Calculated properties

r2SCAN+rVV10 gives C2H8CoMoN2O4 (#14) a valence band edge splitting ΔE_v between spin channels of 0.40 eV and an onset of opposite-spin states above the bottom of the conduction band of 0.70 eV. r2SCAN+SOC gives CrCu2ScN (#123) a computed bandgap of 0.00 eV. r2SCAN gives Ti6MoZn5 (Cmmm) a ΔE_f of -0.23 eV per atom. HSE06 predicts that Zr on Sc's site in BiScO4 (Cmmm) (remark: further charges may be stable) has a charge-state transition level (+1/0) referenced to the VBM of 1.74 eV and a charge-state transition level (+1/0) under the CBM of 0.01 eV. HSE06 gives a pair made of a fluorine-for-oxygen substitution and a magnesium-for-titanium substitution (FO–MgTi) in anatase TiO2 (#141) an association energy (Fermi level in the middle of the gap, energy cost of separating the pair) of 0.51 eV, an association energy (Fermi level at the conduction band minimum, energy cost of separating the pair) of 0.51 eV and an association energy (neutral pair from neutral constituents, energy cost of separating the pair) of 2.81 eV. HSE06 predicts that Ir4PdAuZn6 (I4/mmm) has a volume per atom of 14.0 Å^3/atom. r2SCAN gives Ba3AcIr2O9 (P63/mmc) an electric field gradient V_zz at Ac of -33.5 ×10²¹ V/m² and an EFG asymmetry parameter η at the Ac site of 0.00. r2SCAN+rVV10 gives C2H6N2O (#19) a nitrogen 2p occupation number per atom of 3.9 and a barycentre of the filled part of the N 2p band referenced to the valence band edge E_v of -4.64 eV. r2SCAN gives Au8Sb (I4/mmm) an intensity reflection coefficient at 450 nm of 57 %, an intensity reflection coefficient at 550 nm of 69 %, an intensity reflection coefficient at 633 nm of 76 % and an intensity reflection coefficient at 650 nm of 76 %. optB88-vdW+U predicts that Sn2HgSeTe2 (#139) has a DOS near E_F (about ±0.2 eV) of 0.299 states/eV per atom. HSE06 + SOC gives CuPt-ordered InGaP2 (R3m) a σ_a/τ (undoped, 900 K) of 0.00063 ×10¹⁸ per Ω m s and a σ_cc/τ at zero doping and T = 900 K of 0.00029 ×10¹⁸ per Ω m s. r2SCAN with HSE06's shift gives a-Ge0.1As0.22Sb0.1Te0.58 (remark: a learned potential made the glass) a refractive index n at λ = 1550 nm of 4.686.